First-principles data

crystal  space group  method  result
KSiSe3  P-1  r²SCAN+rVV10  EFG V_zz (K) 0.91 ×10²¹ V/m²; EFG asymmetry (K) 0.32; K NQCC (absolute value) 1.32 MHz; maximum potassium nuclear quadrupole resonance (NQR) frequency 0.673 MHz; EFG V_zz (Si) -3.06 ×10²¹ V/m²; EFG asymmetry (Si) 0.36
F₆FeSc  R3̄  r²SCAN+U  EFG V_zz (F) 8.54 ×10²¹ V/m²; EFG asymmetry (F) 0.11
AgKPb₂  Cmcm  DFT (r2SCAN)  EFG V_zz (Pb) 15.4 ×10²¹ V/m²; EFG asymmetry (Pb) 0.34
CdCeK₂O₄  P2/m  DFT (r2SCAN)  EFG V_zz (Ce) 18.1 ×10²¹ V/m²; EFG asymmetry (Ce) 0.18; EFG V_zz (Cd) 6.05 ×10²¹ V/m²; EFG asymmetry (Cd) 0.35